Computed values

Within r2SCAN, MgInAlF6 (P312) is found to have a Frohlich mass (hole) of 1.6 m_e and a Frohlich mass (electron) of 0.92 m_e. Within r2SCAN, Cu2MgSiS4 (Pmn21) is found to have a Frohlich mass (hole) of 1.3 m_e and a Frohlich mass (electron) of 0.28 m_e. MgHgSi2P4 (I-4) was studied in r2SCAN, where its Frohlich mass (hole) equals 0.52 m_e and its Frohlich mass (electron) equals 0.30 m_e. Within r2SCAN, bulk Janus 2H-molybdenum sulfide selenide is found to have a Frohlich mass (hole) of 0.83 m_e and a Frohlich mass (electron) of 0.62 m_e.